Q: What does r2SCAN+rVV10 give for amorphous C-Si (42 at.% Si, balance C, ρ = 2.582 g/cm³) (remark: a learned potential made the glass; this method failed its lab check; its conductivities tend to be low)?
A: The thermal conductivity at 600 K from Allen-Feldman theory is 1.44 W/m·K.

Task: estimate the r2SCAN+rVV10 result for amorphous La₀.₆₂Hf₀.₃₈O₁.₆₉ (remark: a learned potential made the glass; this method failed its lab check; its conductivities tend to be low).
Answer: thermal conductivity at 100 K from Allen-Feldman theory 0.415 W/m·K, thermal conductivity at 150 K from Allen-Feldman theory 0.548 W/m·K, thermal conductivity at 200 K from Allen-Feldman theory 0.639 W/m·K, thermal conductivity at 250 K from Allen-Feldman theory 0.699 W/m·K, thermal conductivity at 400 K from Allen-Feldman theory 0.789 W/m·K and thermal conductivity at 500 K from Allen-Feldman theory 0.815 W/m·K